Task: estimate the PET-OMAD-S (machine-learned potential) result for SrPd2Sn2 (I4/mmm).
Answer: lowest zone-center optical phonon frequency (negative if imaginary) -35.95 cm^-1

Task: estimate the DFT-PBEsol result for LaCu3Si (P4mm).
Answer: lowest zone-center optical phonon frequency (negative if imaginary) 71.60 cm^-1

Task: estimate the MACE-MPA-0 (machine-learned potential) result for Fe2Pt2Al (C2/m).
Answer: lowest zone-center optical phonon frequency (negative if imaginary) 94.24 cm^-1

Q: What does vdW-DF3-opt2 give for KLiBeTe2 (P3m1)?
A: The lowest zone-center optical phonon frequency (negative if imaginary) is 57.57 cm^-1.

Task: estimate the HISS result for CaAgMgSi2 (I-4m2).
Answer: lowest zone-center optical phonon frequency (negative if imaginary) 116.9 cm^-1

Q: What does DFT-r2SCAN give for Cr2Ni (Fmmm) (constrained to the Nb2Ni lattice)?
A: The lowest zone-center optical phonon frequency (negative if imaginary) is -133.4 cm^-1.

Task: estimate the DFT-HSE06 result for TaNb4 (R-3m) (on the lattice of TaMo4).
Answer: lowest zone-center optical phonon frequency (negative if imaginary) 132.6 cm^-1

When unstrained SiC (moissanite, P63mc) is measured, the size of the birefringence is 0.043 (synthetic). When unstrained SiC (phase not stated) is measured, the electronic permittivity is 6.7 (approximate). When unstrained SiC (β (cubic)) is measured, the refractive index is 2.63 (at 671 nm, approximate).
Q: What does DFT-PBEsol give for 27R-silicon carbide (uniaxial [0001] strain of +1%)?
A: The lowest zone-center optical phonon frequency (negative if imaginary) is 97.92 cm^-1, the ⟨ε_∞⟩ is 7.218, the direction-averaged n(0) is 2.687 and the extraordinary minus ordinary refractive index is 0.069.

Task: estimate the DFT-r2SCAN result for Cd3Hg2Se5 (I-4m2) (+2% uniaxial strain along [100]).
Answer: lowest zone-center optical phonon frequency (negative if imaginary) 18.26 cm^-1

Task: estimate the DFT (LDA) result for NbS2 (R-3m).
Answer: lowest zone-center optical phonon frequency (negative if imaginary) 230.7 cm^-1

Q: What does r²SCAN+D3(BJ) give for AsFBr2 (Cm)?
A: The lowest zone-center optical phonon frequency (negative if imaginary) is 32.34 cm^-1.

Q: What does PET-OMAD-S (machine-learned potential) give for Mg2SnS3O (Cm) (+3.6% shear strain between [001] and [010])?
A: The lowest zone-center optical phonon frequency (negative if imaginary) is 75.41 cm^-1.

Q: What does DFT-r2SCAN give for MnRu2As (Fm-3m)?
A: The lowest zone-center optical phonon frequency (negative if imaginary) is 174.7 cm^-1.

Q: What does DFT-r2SCAN give for Ta5Ru (C2/m) (uniaxial [010] strain of -1.5%)?
A: The lowest zone-center optical phonon frequency (negative if imaginary) is 120.1 cm^-1.

Task: estimate the optB88-vdW result for 3R-niobium diselenide (R3m).
Answer: lowest zone-center optical phonon frequency (negative if imaginary) 124.4 cm^-1

Q: What does DFT-r2SCAN give for CsInMo2O8 (P-3m1) (constrained to the RbInMo2O8 lattice)?
A: The lowest zone-center optical phonon frequency (negative if imaginary) is -66.48 cm^-1.

Task: estimate the DFT-r2SCAN result for SrCu2SiSe4 (I-42m).
Answer: lowest zone-center optical phonon frequency (negative if imaginary) 43.60 cm^-1

Task: estimate the DFT-PBEsol result for SrPb2Bi (P4/mmm) (+1.6% biaxial strain in the (110) plane, other dimensions held).
Answer: lowest zone-center optical phonon frequency (negative if imaginary) 28.24 cm^-1

Task: estimate the DFT-PBEsol result for CoNi3Cu2Sn2 (Fmmm) (P = 3 GPa).
Answer: lowest zone-center optical phonon frequency (negative if imaginary) 76.03 cm^-1

Q: What does DFT-HSE06 give for barium yttrium oxide (Cmcm) (constrained to the BaLa2O4 lattice)?
A: The lowest zone-center optical phonon frequency (negative if imaginary) is -133.3 cm^-1.

Q: What does MACE-MPA-0 (machine-learned potential) give for RbScCdBr6 (P312)?
A: The lowest zone-center optical phonon frequency (negative if imaginary) is 30.17 cm^-1.

Task: estimate the DFT-r2SCAN result for SrAu2Al3 (P6/mmm).
Answer: lowest zone-center optical phonon frequency (negative if imaginary) 83.10 cm^-1

Task: estimate the DFT-PBEsol result for SrPdZn3 (I4mm).
Answer: lowest zone-center optical phonon frequency (negative if imaginary) 67.14 cm^-1

Task: estimate the DFT-PBEsol result for Cu2GeS2Se (Imm2) (biaxially strained by +1% in the (001) plane, cell otherwise fixed).
Answer: lowest zone-center optical phonon frequency (negative if imaginary) 68.84 cm^-1